Calculated properties

Task: estimate the r2SCAN result for Mn3VS8 (P63mc).
Answer: Mn 3d contribution to N(E_F) in states per eV per Mn atom 0.11, V 3d contribution to N(E_F) in states per eV per V atom 1.41 and S 3p contribution to N(E_F) in states per eV per S atom 0.26